{"compound": "BiO3Y3", "space_group": "C2/m", "system": "Te_Bi, at the chemical potential limit most favorable to the defect", "method": "r²SCAN with HSE06 band edges", "E_f(q = +1, E_F = E_VBM) [eV]": -0.03, "E_f(q = 0, E_F = E_VBM) [eV]": 0.53, "E_f(q = -1, E_F = E_VBM) [eV]": 0.53}
{"compound": "SSe3Zn4", "space_group": "R3m", "system": "Li_Zn, Wyck. 3a, frac. coords. 0 0 0.74, most defect-favoring growth limit", "method": "r²SCAN with HSE06 band edges", "E_f(q = 0, E_F = E_VBM) [eV]": 0.86, "E_f(q = -1, E_F = E_VBM) [eV]": 0.97}
{"compound": "B12MgSi2", "space_group": "Pnma", "system": "N_Si, Wyckoff 4c, x = 0.08, y = 0.25, z = 0.87, in the chemical potential limit that most favors the defect", "method": "r²SCAN with HSE06 band edges", "E_f(q = +1, E_F = E_VBM) [eV]": 2.91, "E_f(q = 0, E_F = E_VBM) [eV]": 4.30, "E_f(q = -1, E_F = E_VBM) [eV]": 6.21}
{"compound": "O12S3Sn2", "space_group": "P-1", "system": "C_O, 2i site at (0.31, 0.77, 0.03), under the growth conditions most favorable for the defect", "method": "r²SCAN+rVV10 with HSE06 band edges", "remark": "further charges may be stable", "E_f(q = 0, E_F = E_VBM) [eV]": 4.64, "E_f(q = -1, E_F = E_VBM) [eV]": 6.90, "E_f(q = -2, E_F = E_VBM) [eV]": 9.55}